Computed values

RaSeO4 (space group I41/a) | r2SCAN | volume of the conventional unit cell: 404.6 Å³ | number of formula units Z: 4